1. Ca2Ir2Sn (Immm): r2SCAN resistivity times mean free path along worst axis 30.7 ×10⁻¹⁶ Ω m²
2. YAu4Zn2Al (R-3m): r2SCAN resistivity times mean free path along worst axis 16.1 ×10⁻¹⁶ Ω m²
3. Pd5Cu6Au (Immm): r2SCAN resistivity times mean free path along worst axis 13.4 ×10⁻¹⁶ Ω m²
4. Rh5 Ti2 V1 (Pbam): r2SCAN resistivity times mean free path along worst axis 20.9 ×10⁻¹⁶ Ω m²
5. B4 Ca1 Ni4 (P42/n): r2SCAN resistivity times mean free path along worst axis 13.9 ×10⁻¹⁶ Ω m²
6. HfNi2Cu (I4/mmm): r2SCAN resistivity times mean free path along worst axis 14.2 ×10⁻¹⁶ Ω m²
7. Ca1 Pd2 Zn2 (I4/mmm): r2SCAN resistivity times mean free path along worst axis 17.1 ×10⁻¹⁶ Ω m²
8. Tm3Pt4 (R-3): r2SCAN resistivity times mean free path along worst axis 27.6 ×10⁻¹⁶ Ω m²
9. Mn2 Nb1 Pt3 (P4/mmm): r2SCAN resistivity times mean free path along worst axis 40.3 ×10⁻¹⁶ Ω m²
10. Cu8 In1 Y3 (R3m): r2SCAN resistivity times mean free path along worst axis 29.3 ×10⁻¹⁶ Ω m²
11. Bi2 Pd6 Te1 (Immm): r2SCAN resistivity times mean free path along worst axis 27.0 ×10⁻¹⁶ Ω m²
12. Ga5 Ni1 Rh4 (P4/mmm): r2SCAN resistivity times mean free path along worst axis 23.3 ×10⁻¹⁶ Ω m²